Simulation summary

AlHCl (space group No. 139)
functional: HSE06+BSE
binding energy of the lowest Q = 0 exciton: 0.734 eV
energy of the first bright exciton: 2.656 eV

ZnAs$_2$F$_{12}$ (space group No. 2), at 3 GPa
functional: HSE06+BSE
binding energy of the lowest Q = 0 exciton: 2.462 eV
energy of the first bright exciton: 5.386 eV
BSE refractive index at 589 nm: 1.575